Calculated properties

Ba4AsS3 [Pm-3m]
functional: rMS-RPBEl
unit cell volume (Z = 1): 279.9 Å³

BiAlO3 [P4mm]
functional: DFT-PBEsol
unit cell volume (5 atoms): 58.39 Å³

Co4Ni5 [#139]
functional: DFT-PBEsol
volume of the conventional unit cell: 186.6 Å³
number of formula units Z: 2

Ba2Sr2As2O [I4/mmm]
functional: DFT-r2SCAN
unit-cell volume: 415.9 Å³
number of formula units Z: 2
volume per atom: 29.71 Å³

URhSi5 [#123]
functional: DFT-r2SCAN
unit cell volume: 110.2 Å³
number of atoms in the cell: 7

NaIrTe2 [#194]
functional: DFT-PBEsol
conventional cell volume: 205.7 Å³
number of atoms in the cell: 8

Ca14Ac7P6NI28 [#1]
functional: DFT-r2SCAN
unit cell volume (56 atoms): 2208 Å³

Cd2Zn5S7 [#160]
functional: Stillinger-Weber (force field)
cell volume V (hexagonal axes): 887.4 Å³
number of atoms in the cell: 42
volume per atom: 21.13 Å³

YMn12C6 [#166]
functional: DFT-r2SCAN
unit cell volume (hexagonal axes, 57 atoms): 581.4 Å³

strontium aluminum tantalate (Sr2AlTaO6) [#123]
functional: DFT-PBEsol
cell volume (10 atoms): 120.4 Å³

SrMgCu2Zn2 [P-3m1]
functional: HSE03
volume of the conventional unit cell (Z = 1): 121.6 Å³
volume per atom: 20.26 Å³

Zr3PdZn2 [#123]
functional: DFT-r2SCAN
unit cell volume: 110.4 Å³
number of atoms in the cell: 6
volume per atom: 18.40 Å³